Computed values

Within DFT (PBEsol), NaFe4N4 in I4/m is found to have a V/N of 9.4 Å3/atom.

Within DFT (r2SCAN), Ce3RhPt2InPb2 in Amm2 is found to have a worst-axis ρ_0λ of 58.1 ×10⁻¹⁶ Ω m² and a current spin polarisation P of -7 %.